Computed values

Hg2CuTi-type Mn₂CoGe
functional: DFT-r2SCAN
magnetic moment per formula unit: 7.12 μB

RaBaCu4As4 (Cmmm)
functional: DFT-PBEsol
magnetic moment per formula unit: 0.00 μB